{"compound": "Ag₃TeF₇", "space_group": "Cmc2₁, No. 36", "method": "r²SCAN", "hole effective mass along the c axis [m_0]": 3.5, "hole eff. mass (a direction) [m_0]": 6.2, "hole mass along the b-axis [m_0]": 24}
{"compound": "maricite sodium iron phosphate", "method": "r²SCAN+U", "hole eff. mass (a direction) [m_0]": 11}
{"compound": "ThAlCsS₄", "space_group": "P2₁/m, No. 11", "method": "r²SCAN+rVV10", "hole mass along the b-axis [m_0]": 0.29, "hole eff. mass (a direction) [m_0]": 3.0}
{"compound": "K2NaTcO4", "space_group": "I-4", "method": "r²SCAN", "valence-band hole effective mass within the ab plane [m_0]": 13, "hole effective mass along the c axis [m_0]": 6.1}
{"compound": "LiK₃Rb₄Br₈", "space_group": "R3̄m, No. 166", "method": "r²SCAN+rVV10", "valence-band hole effective mass within the ab plane [m_0]": 3.3, "hole effective mass along the c axis [m_0]": 3.3}
{"compound": "NpAg₂CaS₄", "space_group": "I4̄m2, No. 119", "method": "r²SCAN", "valence-band hole effective mass within the ab plane [m_0]": 0.49, "hole effective mass along the c axis [m_0]": 18}
{"compound": "BiGeF₅", "space_group": "P1, No. 1", "method": "r²SCAN", "m_h* at 15° from [111] [m_0]": 3.4, "m_h* at 13° from [11̄1] [m_0]": 5.0, "m_h* at 20° from [101̄] [m_0]": 15}
{"compound": "OsNaH₂Cl₈", "space_group": "C2/m, No. 12", "method": "r²SCAN+rVV10", "hole eff. mass (a direction) [m_0]": 1.2, "hole mass along the b-axis [m_0]": 1.3}
{"compound": "C₁₅H₁₃N₃O₃", "space_group": "P1̄, No. 2", "method": "r²SCAN+rVV10", "hole mass m_h at 2° off the b-axis [m_0]": 3.4}
{"compound": "Rb2PbCuF6", "space_group": "I4/m", "method": "r²SCAN", "valence-band hole effective mass within the ab plane [m_0]": 4.2, "hole effective mass along the c axis [m_0]": 0.81}
{"compound": "TmNaGe₂O₆", "space_group": "C2/c, No. 15", "method": "r²SCAN", "hole effective mass m_h* at 24° from [001] [m_0]": 4.2, "hole mass along the b-axis [m_0]": 5.4, "m_h* at 9° from [101] [m_0]": 19}
{"compound": "Ge₂SiF₈", "space_group": "C2/m, No. 12", "method": "r²SCAN+rVV10", "hole mass along the b-axis [m_0]": 2.1, "m* of holes at 5° from the normal to (001) [m_0]": 2.7, "m_h* (5° from a) [m_0]": 23}
{"compound": "Ra₂AlCmO₅", "space_group": "P2₁/m, No. 11", "method": "r²SCAN", "hole mass along the b-axis [m_0]": 3.7, "m_h* at 10° from [101̄] [m_0]": 26}
{"compound": "C9H4FeN2O4", "space_group": "P21/c", "method": "r²SCAN+rVV10", "hole mass along the b-axis [m_0]": 44}
{"compound": "Y₂VO₈As", "space_group": "I4̄m2, No. 119", "method": "r²SCAN", "valence-band hole effective mass within the ab plane [m_0]": 3.2, "hole effective mass along the c axis [m_0]": 6.9}
{"compound": "Cu₃CeRb₂F₁₂", "space_group": "Cm, No. 8", "method": "r²SCAN", "hole eff. mass (a direction) [m_0]": 44, "hole mass along the b-axis [m_0]": 46}